Simulation summary

## tetragonal ordered ZnSe₀.₅Te₀.₅ in P4̄m2, no. 115, +3% [001] uniaxial strain, lateral dimensions fixed
DFT (PBEsol) results
mean nearest-neighbour distance: 2.532 Å
shortest center-to-vertex distance in the Se coordination polyhedron: 2.501 Å
first-shell Se bond distance (max.): 2.501 Å